Computed values

Task: estimate the HSE result for C10H10Br4I2N2O2U (P-1).
Answer: computed smallest direct gap 3.52 eV, computed fundamental gap including spin–orbit effects 3.06 eV and computed minimum direct band gap with spin-orbit coupling 3.06 eV